DFT results

formula & symmetry & case & theory & result \\
\hline
Cu2Au3Zn3 & P-62m, no. 189 & - & r2SCAN meta-GGA & colour CIELAB (L*) 84; colour CIELAB (a*) -1; colour CIELAB (b*) 4; colour CIELAB (C*) 4 \\
Cs2HgGeSe4 & I-42m, no. 121 & - & B1WC & calculated smallest direct gap 2.595 eV \\
HfNb2P & Cmcm, no. 63 & - & r2SCAN meta-GGA & volume 17.4 Å³/atom \\
Ca2MnTiO6 & P21/c & - & r2SCAN meta-GGA & largest atomic moment 2.44 μB; magnetisation 0.00 T; lead of parallel spins over the best other order -17 meV per magnetic atom \\
Ca2(Se2O5)(SeO3) & P-1, no. 2 & Li(Ca) center, Wyck. 2i, x/a = 0.21, y/b = 0.34, z/c = 0.04 & r²SCAN with HSE06 band edges & transition level above valence band (0/-1) 1.44 eV; transition level below conduction band (0/-1) 3.48 eV \\
interface between α-FeSi2 and InGaP2(110) & - & - & r2SCAN meta-GGA & interface energy 1.60 J/m² \\
Rb2CeNpS4 & P2/m, no. 10 & - & r²SCAN+rVV10 & energy above hull 0.0 meV/atom; cohesive energy 4.93 eV/atom; density 4.82 g/cm³ \\
PrTm3S6 & P21/m, no. 11 & - & r2SCAN meta-GGA & bulk modulus 80 GPa \\